First-principles data

compound	space group	method	transverse sound velocity vt of the polycrystalline aggregate [km s⁻¹]	Debye temperature (elastic) [K]
Pb2ZrTiO6	Cm	HISS	2.425	339.3
Ca4Cu4Sb3As	I4mm	SevenNet-l3i5 (machine-learned potential)	1.877	221.1
SrMg6InGa	P4mm	PET-OMat-S (machine-learned potential)	2.321	263.8
NaCuHgSnSSe3	P1	PET-MAD-S 1.6 (machine-learned potential)	1.605	180.6